Computed values

Q: What does r2SCAN+U give for La₃Fe₂Cr₂CmO₁₂ [Pmm2]?
A: The nearest neighbours (Cr–O) is 1.94 Å, the nearest neighbours (Fe–O) is 1.97 Å, the nearest neighbours (Cm–O) is 2.47 Å and the nearest neighbours (La–O) is 2.49 Å.

Q: What does r2SCAN meta-GGA give for CaMgS₂ [R-3m]?
A: The distance to the next valence band is 0.04 eV.

Q: What does r2SCAN meta-GGA give for AgGaSi₂As₄ [Pc]?
A: The magnetic moment is 0.00 μB/atom.

Q: What does r2SCAN meta-GGA give for Sc₂Pd₅Al [Pbam]?
A: The colour CIELAB (L*) is 78, the colour CIELAB (a*) is 1, the colour CIELAB (b*) is -1 and the colour CIELAB (C*) is 1.

Task: estimate the r2SCAN+D3(BJ)-ATM result for a (0 1 0) slab of In₄GaAs₄Sb [Cm] (6.5 Å slab).
Answer: surface energy 0.66 J/m2

Task: estimate the r2SCAN+U result for NiAu₂F₈ [P2₁/c].
Answer: formation energy -1.51 eV/atom

Task: estimate the r2SCAN meta-GGA result for the (011) surface of Li2BaSi [Pmmn] (ending in LiBa over Si).
Answer: tensile surface stress averaged over directions 0.5 N/m

Task: estimate the PBE0@PBE result for AgBi2S3Cl [P21/m] (+2% biaxial strain in the (001) plane).
Answer: calculated band gap 1.78 eV

Q: What does HSE06 with spin–orbit coupling give for holes in ordered Mg₀.₅Cd₀.₅O [R-3m]?
A: The Seebeck coefficient at 300 K (doping 1e+18 per cm³) is 781 μV/K, the Seebeck coefficient at 300 K (doping 1e+19 per cm³) is 583 μV/K, the Seebeck coefficient at 300 K (doping 1e+20 per cm³) is 385 μV/K and the Seebeck coefficient at 300 K (doping 1e+21 per cm³) is 193 μV/K.

Task: estimate the r2SCAN meta-GGA result for a-W₀.₅Ir₀.₄Au₀.₁ (remark: a learned potential made the glass; some cells are partly ordered; not converged).
Answer: thermopower at 300 K 3.7 μV/K

Task: estimate the r2SCAN meta-GGA result for an aluminum–niobium defect pair (Al_Ti–Nb_Ti) in anatase titanium dioxide [I4₁/amd].
Answer: transition level above valence band (+1/0) 0.06 eV

Task: estimate the HISS result for a (1 0 0) slab of Rh₃GeBi₂ [Cmc2₁] (11.6 Å slab).
Answer: calculated band gap 0.00 eV

Q: What does rev-vdW-DF2 give for ordered AgTe₀.₅S₁.₅ [Cc]?
A: The magnetic moment is 0.00 μB/atom.

Q: What does r2SCAN+rVV10 give for RbK₂IBr₄ [C2/c]?
A: The formation energy is -1.44 eV/atom.

Q: What does DFT-LDA give for C3H5AuClN [P21/m] (remark: doubtful)?
A: The electron effective mass is 2.95 m_e.

Q: What does r2SCAN meta-GGA give for Cs7Nb(SO4)6 [R-3]?
A: The volume is 19.8 Å³/atom.

Q: What does r2SCAN meta-GGA give for Y3Ni7B2 [R-3m]?
A: The states at the Fermi level per eV per atom of its element (Y 4d) is 0.58, the states at the Fermi level per eV per atom of its element (Ni 3d) is 0.53 and the states at the Fermi level per eV per atom of its element (B 2p) is 0.29.

Q: What does r2SCAN+rVV10 give for InSiS₃ [C2/m]?
A: The exfoliation energy is 16.6 meV/Å², the exfoliation energy is 35 meV/atom, the layer ionisation energy is 6.35 eV and the layer electron affinity is 4.32 eV.

Q: What does r2SCAN meta-GGA give for Pd7GeP2 [I4/mmm]?
A: The interband ε2 (3 eV) is 11 and the interband ε2 (5 eV) is 7.7.

Task: estimate the r2SCAN meta-GGA result for RbAlP₂O₇ [P-1].
Answer: formation energy -2.71 eV/atom

Q: What does r2SCAN+rVV10 with dielectric-dependent hybrid r2SCAN band edges give for F-43m GaSb(110) on I-42d ZnSnSb2(110) (remark: not checked against measurements)?
A: The valence offset (film less substrate) is -0.07 eV and the conduction offset (film less substrate) is 0.18 eV.

Task: estimate the r2SCAN+rVV10 with HSE06 band edges result for a selenium vacancy in α-arsenic selenide (Wyckoff position 4e (0.13, 0.62, 0.6), at the chemical potential limit most favorable to the defect) (remark: further charges may be stable).
Answer: formation energy with Fermi level in mid gap 0.72 eV

Task: estimate the r2SCAN meta-GGA result for a (1 0 0) slab of Zn₂GeSiAs₄ [I-4].
Answer: surface energy 0.84 J/m2

Q: What does DFT-LDA give for Y₂CoSn₆ [Cmmm] (compare: mixture)?
A: The volume in LDA is 22.65 Å³ per atom and the formation energy in LDA is -0.521 eV per atom.

Q: What does r2SCAN meta-GGA give for BaMg₂O₃ [Immm]?
A: The highest phonon frequency is 629 cm-1, the highest longitudinal phonon frequency at gamma is 629 cm-1, the mean phonon frequency is 324 cm-1, the Debye temperature of the mean phonon frequency is 622 K, the widest phonon gap is 0 cm-1 and the zero point energy is 60.3 meV/atom.

Q: What does r2SCAN meta-GGA give for the (100) surface of YRhSi [Pnma] (ending in Rh over Si and, on the other side, ending in 2 Y over Rh)?
A: The mean surface energy is 1.78 J/m² and the mean tensile surface stress averaged over directions is 2.2 N/m.

Task: estimate the r2SCAN meta-GGA result for Fe₅Co₃ [Im-3m].
Answer: formation energy -0.18 eV/atom

Task: estimate the r2SCAN meta-GGA result for Ca₂CdO₂Cl₂ [C2/m].
Answer: electron mass (at 19° from the normal to the bc plane) 0.44 m_e, electron mass (along b) 0.52 m_e and electron mass (at 19° from c) 0.53 m_e

Task: estimate the HSE06 hybrid DFT result for a lithium interstitial defect in HfS₂ (hafnium disulfide) [R-3m].
Answer: transition level above valence band (+1/0) 1.76 eV and transition level below conduction band (+1/0) 0.02 eV

Task: estimate the r2SCAN+U result for Mn2V3O8 [C2/m] (at 600 K).
Answer: lattice thermal conductivity within one 100 nm grain (a) 2.2 W/(m K), lattice thermal conductivity within one 100 nm grain (b) 2.5 W/(m K) and lattice thermal conductivity within one 100 nm grain (c) 3.2 W/(m K)

Task: estimate the r2SCAN+rVV10 result for amorphous Ta37Hf35Ge22W6 oxide (remark: a learned potential made the glass; this method failed its lab check; its conductivities tend to be low).
Answer: Allen-Feldman thermal conductivity (100 K) 0.337 W/(m K), Allen-Feldman thermal conductivity (150 K) 0.447 W/(m K), Allen-Feldman thermal conductivity (200 K) 0.528 W/(m K), Allen-Feldman thermal conductivity (250 K) 0.589 W/(m K), Allen-Feldman thermal conductivity (400 K) 0.697 W/(m K) and Allen-Feldman thermal conductivity (500 K) 0.734 W/(m K)

Q: What does r2SCAN+rVV10 give for Ba₂AuP₃ [P2₁/c]?
A: The shear modulus is 30.6 GPa, the Young's modulus is 77.9 GPa, the Poisson ratio is 0.27, the density is 6.11 g/cm³, the hydrostatic bulk modulus is 55.2 GPa and the universal anisotropy index is 0.26.